Computed values

Ga4Pt5Pd4 (space group I4/m) by DFT (r2SCAN) => volume of the unit cell 385.8 Å³, number of formula units Z 2
K2SCl4Br2 (space group I4/mmm) by hybrid DFT (HSE06) => cell volume (Z = 2) 508.7 Å³, volume per atom 28.26 Å³
Zn3Cd2PbSe6 (space group Cm) by DFT (PBE) => conventional cell volume (24 atoms) 648.0 Å³
CdI2-type HfS2 by rev-vdW-DF2 => cell volume 65.84 Å³, number of atoms in the cell 3
AlMn3 (space group I4/mmm) by PET-OMat-S (machine-learned potential) => volume of the conventional unit cell 99.69 Å³, number of atoms in the cell 8
V2Fe3S4 (space group Cm) by DFT (PBEsol) => unit cell volume (Z = 2) 232.6 Å³
ordered HgS0.25Se0.5Te0.25 (space group Pmm2) by hybrid DFT (HSE06) => cell volume (8 atoms) 239.3 Å³
WRb2O4 (space group Fddd) by DFT (r2SCAN) => cell volume 1229 Å³, number of formula units Z 8
PtThGe (space group P-62m) by DFT (r2SCAN) => volume of the conventional unit cell 195.4 Å³, number of formula units Z 3
Mn3Nb2Te (space group C2) by DFT (r2SCAN) => unit cell volume (Z = 2) 191.9 Å³
InLa3O6 (space group R3) by DFT (r2SCAN) => cell volume V (hexagonal axes) 485.1 Å³, number of atoms in the cell 30
CuPt-ordered GaInAs2 (space group R3m) by PET-OMAD-S (machine-learned potential) => volume of the conventional unit cell (hexagonal axes) 306.2 Å³, number of formula units Z 3
PdYGe (space group F-43m) by DFT (r2SCAN) => volume of the unit cell 261.4 Å³, number of atoms in the cell 12, volume per atom 21.78 Å³
PbZnF6 (space group R-3) by PET-MAD-S 1.6 (machine-learned potential) => unit-cell volume (hexagonal axes) 332.6 Å³, number of atoms in the cell 24
A15 Ti3Ir (space group Pm-3n) by LAK => unit cell volume (Z = 2) 129.4 Å³, volume per atom 16.17 Å³
Ga3In2P3Te2Se (space group Pmm2) by HISS => unit cell volume (Z = 1) 279.4 Å³, volume per atom 25.40 Å³